Calculated properties

- Be<sub>2</sub>TeSe (Pna2<sub>1</sub>): r2SCAN+rVV10 unit cell volume 314.1 Å³, number of formula units Z 4, volume per atom 19.63 Å³
- CaF<sub>2</sub> (P4<sub>2</sub>/mnm): PBEsol unit-cell volume 94.11 Å³, number of atoms in the cell 6
- TlSr<sub>2</sub>NbO<sub>6</sub> (P2<sub>1</sub>/c): r²SCAN volume of the conventional unit cell 279.8 Å³, number of atoms in the cell 20
- Ta<sub>2</sub>Mo<sub>3</sub> (C2/m): r²SCAN unit-cell volume 165.3 Å³, number of formula units Z 2
- CdMg<sub>3</sub>S<sub>3</sub>Se (Pmm2): PBEsol cell volume 191.5 Å³, number of formula units Z 1
- Zn<sub>4</sub>SnSiO<sub>8</sub> (F-43m): rigid-ion Morse (force field) unit cell volume 586.5 Å³, number of formula units Z 4, volume per atom 10.47 Å³
- Sc<sub>3</sub>VIr<sub>12</sub> (Im-3m): r²SCAN volume of the conventional unit cell (32 atoms) 474.8 Å³
- Co<sub>4</sub>IrPtCu<sub>4</sub>Al<sub>6</sub> (Fmm2): PET-OMat-S (machine-learned potential) unit cell volume 803.0 Å³, number of formula units Z 4, volume per atom 12.55 Å³